| Compound | Space group | Theory | Remark | Result |
|---|---|---|---|---|
| Mo2Mn2VCo | C2/m | HSE06 | - | conventional cell volume (12 atoms) 147.1 Å³ |
| ordered SnTe0.5Se0.5 | Pmc2_1 | optB88-vdW | - | conventional cell volume 247.4 Å³; number of atoms in the cell 8 |
| PtAuAg2 | P4mm | EAM (force field) | - | volume of the conventional unit cell (Z = 1) 65.15 Å³; volume per atom 16.29 Å³ |
| Fe6BGe2 | P-62m | HSE06 | doubtful | volume of the unit cell 108.4 Å³; number of atoms in the cell 9 |
| La2Cu2Br | P-6m2 | r²SCAN | - | unit-cell volume 130.3 Å³; number of atoms in the cell 5; volume per atom 26.07 Å³ |
| Al4NP2As | Pmm2 | r²SCAN | - | conventional cell volume (Z = 1) 143.2 Å³ |
| TiV5Cr2 | I4/mmm | HSE06 | - | unit cell volume 206.2 Å³; number of formula units Z 2 |
| Fe17Ti11O42 | P1 | r2SCAN+U | - | volume of the unit cell (70 atoms) 735.0 Å³ |
| Y3Ag2Hg3 | P-62m | LDA | - | volume of the unit cell 178.6 Å³; number of formula units Z 1; volume per atom 22.33 Å³ |
| Re3MoO12 | P4/mmm | r²SCAN | - | volume of the unit cell 214.6 Å³; number of formula units Z 1 |
| SnSi2O6 | C2 | SevenNet-0 (machine-learned potential) | - | conventional cell volume (Z = 2) 270.1 Å³ |
| Sb2TeSe5 | Cmcm | r2SCAN+rVV10 | - | unit cell volume 1015 Å³; number of formula units Z 4 |